Simulation summary

1. Ag16Al15BTe8Se24 (P1, triclinic): HSEsol unit cell volume (Z = 1) 1597 Å³
2. Fe2RuPd (P4/mmm, tetragonal): PBE (remark: not the ground state) unit-cell volume (Z = 1) 52.68 Å³, volume per atom 13.17 Å³
3. Cu2B2Se3S (C2): r2SCAN conventional cell volume 258.1 Å³, number of atoms in the cell 16
4. MnCo4Ga5 (P4/mmm, tetragonal): r2SCAN cell volume V 120.7 Å³, number of atoms in the cell 10, volume per atom 12.07 Å³
5. tantalum phosphide (P63/mmc, hexagonal): PET-OMAD-S (machine-learned potential) cell volume 61.58 Å³, number of formula units Z 2, volume per atom 15.39 Å³
6. ScSn2VO6 (P4/mmm, tetragonal): PBEsol+U volume of the unit cell (Z = 1) 122.7 Å³
7. Mg3Cd3Se4Te2 (P3m1, trigonal): HSE06 unit cell volume (12 atoms) 357.6 Å³
8. Mg3Nb2O8 (C2/m): r2SCAN unit cell volume 306.3 Å³, number of atoms in the cell 26
9. Ca2ZnO3 (Cmc21): HSE06 unit cell volume (24 atoms) 354.2 Å³, volume per atom 14.76 Å³
10. PbTiGeO6 (P312, trigonal): r²SCAN+rVV10 volume of the conventional unit cell (Z = 1) 99.45 Å³
11. calcium selenite (Pnma, orthorhombic): PET-MAD-S 1.6+D3(BJ) (machine-learned potential) volume of the conventional unit cell 283.7 Å³, number of formula units Z 4, volume per atom 14.19 Å³
12. TiRe3S4Se4 (P3m1, trigonal): r²SCAN+D3(BJ) cell volume (Z = 1) 233.7 Å³, volume per atom 19.48 Å³
13. Pb4Cd2Se3STe2 (Cm): r2SCAN volume of the unit cell 682.4 Å³, number of atoms in the cell 24
14. SnSTe (F-43m): PBEsol conventional cell volume (48 atoms) 1341 Å³
15. LiMnN (P4/nmm): r2SCAN volume of the unit cell (Z = 2) 61.02 Å³, volume per atom 10.17 Å³
16. La4Rh4InPb (C2/m, monoclinic): optPBE-vdW unit cell volume (Z = 2) 486.5 Å³, volume per atom 24.33 Å³
17. MnW3B8 (Fmmm, orthorhombic): r²SCAN+rVV10 (remark: not the ground state) unit-cell volume (48 atoms) 414.3 Å³, volume per atom 8.631 Å³
18. Heusler LuCu2In (Fm-3m, cubic): PET-MAD-S 1.6 (machine-learned potential) cell volume 273.5 Å³, number of atoms in the cell 16
19. KNbO3 (P4mm): LDA unit cell volume (Z = 1) 62.08 Å³, volume per atom 12.42 Å³
20. Zn2STe (P-4m2, tetragonal): Stillinger-Weber (force field) unit cell volume 96.91 Å³, number of formula units Z 1
21. PbS2O6F2 (P-3, trigonal): optB86b-vdW cell volume 165.1 Å³, number of atoms in the cell 11
22. InGa2Al3N6 (P31m, trigonal): LAK unit cell volume 141.3 Å³, number of atoms in the cell 12
23. B2 HfRu (Pm-3m): PBEsol unit cell volume (2 atoms) 33.04 Å³, volume per atom 16.52 Å³
24. Ta2PtGa3 (R-3m, rhombohedral): PET-OMat-S (machine-learned potential) volume of the conventional unit cell (hexagonal axes) 283.9 Å³, number of atoms in the cell 18, volume per atom 15.77 Å³
25. BiNbO2Cl4 (Pm): r²SCAN+rVV10 unit cell volume 186.6 Å³, number of formula units Z 1
26. Na3Ag2AuF6 (C2/m, monoclinic): r²SCAN+D3(BJ)-ATM unit cell volume 351.3 Å³, number of atoms in the cell 24
27. RhCu7 (P4/mmm, tetragonal): GFN1-xTB (tight binding) conventional cell volume 110.5 Å³, number of formula units Z 1
28. MgCdSe2 (R3m, rhombohedral): PET-MAD-S 1.6 (machine-learned potential) cell volume (hexagonal axes) 330.5 Å³, number of formula units Z 3, volume per atom 27.54 Å³
29. Li2CdSiSe4 (I-42m, tetragonal): HSE06+D3 cell volume V (Z = 2) 359.4 Å³
30. SiGe (P63mc, hexagonal): r2SCAN unit cell volume 170.8 Å³, number of atoms in the cell 8
31. Rb3Co2NiF9 (R-3m, rhombohedral): PBE+U unit-cell volume (hexagonal axes, Z = 3) 718.2 Å³, volume per atom 15.96 Å³
32. Pd3Ga2Sb2 (C2/m, monoclinic): PBE unit cell volume 283.5 Å³, number of formula units Z 2